Task: estimate the DFT (r2SCAN) result for monoclinic ScZr4Ti (No. 15).
Answer: interband contribution to ε2 at 0.5 eV 81, interband contribution to ε2 at 0.75 eV 63, interband contribution to ε2 at 1 eV 44, interband contribution to ε2 at 1.25 eV 40, interband contribution to ε2 at 1.5 eV 32 and interband contribution to ε2 at 2 eV 26

Q: What does DFT (r2SCAN) give for monoclinic Fe7CoB16 (No. 6)?
A: The calculated density is 6.07 g/cm3, the decomposition energy (negative if stable) is 59 meV atom⁻¹, the energy of cohesion is 5.80 eV per atom and the density of states at the Fermi level is 0.17 per eV per atom.

Q: What does DFT (r2SCAN) give for the (10-1) surface of SrCu4Zn2 (P21/c)?
A: The work function Φ is 3.40 eV.

As measured, SrGeOSe2 (P212121) has a density of 4.6 g/cm³ (orthorhombic, X-ray diffraction).
Q: What does r2SCAN+rVV10 give for SrGeOSe2 (P212121)?
A: The calculated density is 4.61 g/cm3, the decomposition energy (negative if stable) is -28 meV atom⁻¹ and the energy of cohesion is 4.51 eV per atom.